{"compound": "Zn4SSeTe2", "space_group": "R3m", "method": "PET-OMat-S (machine-learned potential)", "volume of the unit cell (hexagonal axes) [Å³]": 615.7, "number of atoms in the cell": 24}
{"compound": "LaYRu2Ge2Si4", "space_group": "Amm2", "method": "HSE06 hybrid DFT", "volume of the unit cell [Å³]": 358.8, "number of formula units Z": 2}
{"compound": "ZrSe2", "space_group": "P42/nmc", "method": "SevenNet-l3i5 (machine-learned potential)", "volume of the unit cell (6 atoms) [Å³]": 146.5}
{"compound": "O4 Pt1 Zr1", "space_group": "I4₁md, no. 109", "method": "MACE-MPA-0 (machine-learned potential)", "volume of the unit cell (24 atoms) [Å³]": 295.9}
{"compound": "Al5 As1 Ga1 N5", "space_group": "R3, no. 146", "method": "SG4", "volume of the unit cell (hexagonal axes, Z = 3) [Å³]": 435.9}
{"compound": "1T-TaSe2", "space_group": "P-3m1", "method": "optB88-vdW", "volume of the unit cell (Z = 1) [Å³]": 68.40}
{"compound": "Mo1 Nb2 Si2 Ti3", "space_group": "C2, no. 5", "method": "r2SCAN meta-GGA", "volume of the unit cell (Z = 2) [Å³]": 249.9}
{"compound": "C₈H₁₆N₄S₂", "space_group": "P-1, no. 2", "method": "r²SCAN+rVV10", "volume of the unit cell (60 atoms) [Å³]": 543.6}
{"compound": "AgBi2Te4", "space_group": "C2/m", "method": "r²SCAN+rVV10", "volume of the unit cell [Å³]": 891.2, "number of formula units Z": 4}
{"compound": "orthorhombic Cu₂GeSe₃", "method": "HSE12s", "volume of the unit cell [Å³]": 263.3, "number of formula units Z": 2}
{"compound": "Co3Sn2S2", "space_group": "R-3m", "method": "r2SCAN meta-GGA", "volume of the unit cell (hexagonal axes, 21 atoms) [Å³]": 324.0}
{"compound": "Hg2GeSiP4", "space_group": "I-4", "method": "MACE-MPA-0+D3(BJ) (machine-learned potential)", "volume of the unit cell [Å³]": 344.3, "number of formula units Z": 2, "volume per atom [Å³]": 21.52}
{"compound": "Au1 In2 Ni3", "space_group": "P6/mmm, no. 191", "method": "DFT-LDA", "volume of the unit cell (6 atoms) [Å³]": 95.06, "volume per atom [Å³]": 15.84}
{"compound": "Al1 In3 O6", "space_group": "R3, no. 146", "method": "AM05", "volume of the unit cell (hexagonal axes) [Å³]": 353.2, "number of formula units Z": 3, "volume per atom [Å³]": 11.77}
{"compound": "SnGePb3", "space_group": "Cm", "method": "DFT (PBEsol)", "volume of the unit cell (Z = 4) [Å³]": 721.9}
{"compound": "Al4 S1 Se2 Te1", "space_group": "P3m1, no. 156", "method": "PET-MAD-S 1.6+D3(BJ) (machine-learned potential)", "volume of the unit cell [Å³]": 205.5, "number of formula units Z": 1}
{"compound": "AlBN2", "space_group": "R3m", "method": "DFT (PBE)", "volume of the unit cell (hexagonal axes, Z = 3) [Å³]": 100.4}
{"compound": "Ga1 Sb1 Se3", "space_group": "Cc, no. 9", "method": "DFT (PBEsol)", "volume of the unit cell [Å³]": 534.8, "number of formula units Z": 4}
{"compound": "C4 Ca1 S4", "space_group": "I4₁/amd, no. 141", "method": "DFT (PBEsol)", "volume of the unit cell (36 atoms) [Å³]": 838.9, "volume per atom [Å³]": 23.30}
{"compound": "Bi4 Pb7 Se13", "space_group": "C2/m, no. 12", "method": "r²SCAN0", "volume of the unit cell (Z = 2) [Å³]": 1422, "volume per atom [Å³]": 29.63}
{"compound": "RuB", "space_group": "P63/mmc", "method": "PET-OMat-S (machine-learned potential)", "volume of the unit cell [Å³]": 41.03, "number of atoms in the cell": 4}
{"compound": "Pt2 S2 Se4 Zr1", "space_group": "P3m1, no. 156", "method": "rev-vdW-DF2", "volume of the unit cell (Z = 1) [Å³]": 194.0, "volume per atom [Å³]": 21.55}
{"compound": "Co2 Ta1", "space_group": "Fd-3m, no. 227", "method": "DFT (PBEsol)", "volume of the unit cell (24 atoms) [Å³]": 292.5}
{"compound": "Pt1 Sr1 Ti1", "space_group": "P4/nmm, no. 129", "method": "SevenNet-l3i5 (machine-learned potential)", "volume of the unit cell (6 atoms) [Å³]": 145.0}
{"compound": "Nb1 S2", "space_group": "R3m, no. 160", "method": "r²SCAN+D3(BJ)", "volume of the unit cell (hexagonal axes) [Å³]": 343.9, "number of formula units Z": 6}
{"compound": "Al1 P1 Pt5", "space_group": "P4/mmm, no. 123", "method": "PET-OMAD-S (machine-learned potential)", "volume of the unit cell [Å³]": 103.2, "number of atoms in the cell": 7}
{"compound": "Ge2 O8 Si1 Zr1", "space_group": "Pm, no. 6", "method": "DFT (PBEsol)", "volume of the unit cell [Å³]": 118.1, "number of atoms in the cell": 12, "volume per atom [Å³]": 9.844}
{"compound": "rock-salt BaTe", "method": "MACE-MPA-0 (machine-learned potential)", "volume of the unit cell (8 atoms) [Å³]": 355.3}
{"compound": "Au2 Se1 Si1 Sr1 Te3", "space_group": "P1, no. 1", "method": "SG4", "volume of the unit cell (8 atoms) [Å³]": 230.6}
{"compound": "Cu1 Mg3 O4", "space_group": "Pm-3m, no. 221", "method": "DFT (PBEsol)", "volume of the unit cell [Å³]": 74.00, "number of formula units Z": 1}
{"compound": "Au5 Cu4", "space_group": "I4/mmm, no. 139", "method": "DFT (PBEsol)", "volume of the unit cell [Å³]": 263.0, "number of formula units Z": 2}
{"compound": "Ag2 Cu1", "space_group": "I4/mmm, no. 139", "method": "HISS", "volume of the unit cell (Z = 2) [Å³]": 95.29}